First-principles data

At the DFT-LDA level, beta-KBiS$_2$ shows a unit cell volume (hexagonal axes) of 312.4 Å³ and a number of formula units Z of 3.

According to PBE+U, CaMn2B2O7 (R32) has a cell volume (hexagonal axes, 36 atoms) of 538.2 Å³.

At the r²SCAN+D3(BJ) level, Bi$_6$Se$_2$S$_4$Te$_3$ (No. 8) shows a volume of the unit cell (30 atoms) of 887.0 Å³.

According to MACE-MPA-0 (machine-learned potential), CrMoFe$_8$Rh$_2$ (No. 115) has a unit-cell volume of 146.1 Å³ and a number of formula units Z of 1.

According to PBE+D3(BJ), tetradymite-type Sb$_2$SeTe$_2$ has a unit cell volume (hexagonal axes) of 446.1 Å³, a number of formula units Z of 3 and a volume per atom of 29.74 Å³.

At the r2SCAN meta-GGA level, Ba$_2$NbVO$_6$ (No. 139) shows a unit cell volume (Z = 2) of 264.4 Å³.

At the optPBE-vdW level, RhPd (No. 141) shows a cell volume V (Z = 4) of 118.3 Å³ and a volume per atom of 14.79 Å³.

According to PET-OMat-S (machine-learned potential), Al2BP2As (I-4m2) has a unit cell volume of 220.2 Å³, a number of atoms in the cell of 12 and a volume per atom of 18.35 Å³.

According to rVV10, HBiSe$_2$O$_6$ (No. 9) has a cell volume of 600.9 Å³ and a number of atoms in the cell of 40.

At the DFT-LDA level, Cs$_2$ScInI$_4$Br$_2$ (No. 2) shows a volume of the unit cell of 392.4 Å³ and a number of atoms in the cell of 10.

According to r2SCAN meta-GGA, Sr$_2$AuO$_2$F (No. 166) has a unit-cell volume (hexagonal axes, 18 atoms) of 343.4 Å³ and a volume per atom of 19.08 Å³.

At the RPBE level, Ru$_2$Ni (No. 225) shows a conventional cell volume of 179.4 Å³, a number of formula units Z of 4 and a volume per atom of 14.95 Å³.

According to r2SCAN meta-GGA, Sr3Ga3TaSi2O14 (P321) has a conventional cell volume (Z = 1) of 303.4 Å³.

At the r2SCAN meta-GGA level, ScNiIrSi2 (I-4m2) shows a unit cell volume of 146.9 Å³ and a number of atoms in the cell of 10.

According to r2SCAN meta-GGA, SrSeO3 (P21/m) has a cell volume (Z = 2) of 153.1 Å³.

According to r2SCAN meta-GGA, Cs2SrGe4 (I-4) has a unit cell volume (Z = 2) of 534.7 Å³ and a volume per atom of 38.19 Å³.

At the DFT-LDA level, cubic BaSnO$_3$ (No. 221) shows a unit cell volume (Z = 1) of 68.39 Å³.

At the r2SCAN meta-GGA level, In₂LaNaCl₆ (R3, rhombohedral) shows a cell volume (hexagonal axes, Z = 3) of 952.8 Å³.

At the r2SCAN meta-GGA level, Li$_{12}$Hg$_5$CdSi$_6$O$_{24}$ (No. 6) shows a unit cell volume (48 atoms) of 533.8 Å³.

According to HSE06 hybrid DFT, AuHf₃N (Pm3̄m, cubic) has a cell volume of 84.64 Å³ and a number of atoms in the cell of 5.

At the r2SCAN meta-GGA level, Hf$_3$AlN (No. 63) shows a cell volume of 332.4 Å³, a number of atoms in the cell of 20 and a volume per atom of 16.62 Å³.

At the r2SCAN meta-GGA level, Ni15RhZn4 (P4/mmm) shows a volume of the conventional unit cell (Z = 1) of 222.0 Å³ and a volume per atom of 11.10 Å³.

According to GFN1-xTB (tight binding), NbSi$_5$C$_6$ (No. 156) has a volume of the conventional unit cell of 140.5 Å³ and a number of atoms in the cell of 12.

At the HSEsol level, Ca$_7$Ag$_{16}$PtTe$_{16}$ (No. 12) shows a cell volume (80 atoms) of 2098 Å³.